CaBi2S4 [No. 166]
functional: LDA
remark: without LO-TO splitting
highest zone-center phonon frequency: 280 cm-1

perite PbBiO2Cl
functional: r²SCAN
remark: without LO-TO splitting
highest zone-center phonon frequency: 540 cm-1